Calculated properties

Within rev-vdW-DF2, inverse perovskite BaH3Li is found to have a volume of the conventional unit cell of 62.85 Å³, a number of atoms in the cell of 5 and a volume per atom of 12.57 Å³. Within PET-OMAD-S (machine-learned potential), Ag2La [#227] is found to have a unit cell volume (24 atoms) of 532.9 Å³. Li2CdSiS4 [I-4] was studied in PBE+D3(BJ), where its unit cell volume (16 atoms) equals 321.6 Å³ and its volume per atom equals 20.10 Å³. ZrTe [Fm-3m] was studied in HSE, where its unit cell volume (Z = 4) equals 197.5 Å³ and its volume per atom equals 24.69 Å³. ZnSc2GeO6 [P-3m1] was studied in rev-vdW-DF2, where its cell volume V (10 atoms) equals 120.7 Å³. Within r²SCAN, BiO6Sr2Ti [#148] is found to have a cell volume V (hexagonal axes) of 411.0 Å³, a number of atoms in the cell of 30 and a volume per atom of 13.70 Å³. Within LDA, AlGaP2 [#156] is found to have a unit cell volume of 79.48 Å³ and a number of formula units Z of 1. TbNi3B2 [P6/mmm] was studied in r²SCAN, where its unit-cell volume (6 atoms) equals 66.30 Å³. La7Pt3 [#186] was studied in r²SCAN, where its unit cell volume equals 613.6 Å³ and its number of formula units Z equals 2. AgAuSc [#123] was studied in SevenNet-0 (machine-learned potential), where its unit cell volume equals 112.9 Å³, its number of formula units Z equals 2 and its volume per atom equals 18.82 Å³. NbPd2 [#71] was studied in LDA, where its volume of the unit cell equals 89.59 Å³ and its number of formula units Z equals 2. Ir2NiOs2Ru3 [#65] was studied in GGA-PBE, where its cell volume (Z = 2) equals 220.6 Å³. Within r²SCAN, TiVSi [P4/nmm] is found to have a conventional cell volume of 86.42 Å³, a number of atoms in the cell of 6 and a volume per atom of 14.40 Å³. Within PET-OMat-S (machine-learned potential), Cd3CoS3Se [#38] is found to have a volume of the unit cell (16 atoms) of 397.6 Å³. Pt2Al3 [P-3m1] was studied in PW91, where its volume of the unit cell equals 81.77 Å³ and its number of atoms in the cell equals 5. F3IK2Pd [#38] was studied in r²SCAN, where its unit cell volume (14 atoms) equals 301.0 Å³ and its volume per atom equals 21.50 Å³. Within r2SCAN+rVV10, HfSe2SnTe2 [#164] is found to have a unit-cell volume of 175.0 Å³ and a number of atoms in the cell of 6. Ba4Cu8TeSe7 [Pm] was studied in GGA-PBEsol, where its unit cell volume (20 atoms) equals 426.3 Å³ and its volume per atom equals 21.32 Å³. fcc Ti was studied in GGA-PBE, where its unit cell volume equals 69.52 Å³ and its number of atoms in the cell equals 4. GeSiW2 [#10] was studied in GGA-PBEsol, where its cell volume V equals 59.34 Å³, its number of formula units Z equals 1 and its volume per atom equals 14.83 Å³. wurtzite PoZn was studied in HSE, where its unit cell volume (4 atoms) equals 128.3 Å³. Within r2SCAN+D3(BJ), NbC2 [P6/mmm] is found to have a cell volume V (3 atoms) of 26.84 Å³ and a volume per atom of 8.948 Å³. Within optB88-vdW, B3Cd4LuO10 [#8] is found to have a cell volume V (36 atoms) of 430.2 Å³. Within GGA-PBEsol, IMgO6Tl [#149] is found to have a cell volume of 109.6 Å³ and a number of atoms in the cell of 9. Within r²SCAN, MgRh4Y [#216] is found to have a volume of the conventional unit cell of 401.8 Å³ and a number of atoms in the cell of 24. Al2Se2S [Cm] was studied in rVV10, where its cell volume (Z = 4) equals 451.2 Å³. BaIn2LaZn2 [#164] was studied in BLYP, where its volume of the conventional unit cell (Z = 1) equals 185.3 Å³ and its volume per atom equals 30.88 Å³. Within LDA, AgLaSrY [#99] is found to have a unit cell volume of 119.6 Å³ and a number of atoms in the cell of 4. AlB2-type B2Lu was studied in r²SCAN, where its cell volume equals 33.34 Å³ and its number of formula units Z equals 1. AcAg2Cs3F9 [#164] was studied in r²SCAN, where its unit cell volume (15 atoms) equals 306.3 Å³. Pb3Se3TeZn [#160] was studied in HSEsol, where its unit cell volume (hexagonal axes) equals 649.5 Å³ and its number of formula units Z equals 3. chalcopyrite AgInSe2 was studied in GGA-PBEsol, where its conventional cell volume equals 435.7 Å³, its number of formula units Z equals 4 and its volume per atom equals 27.23 Å³.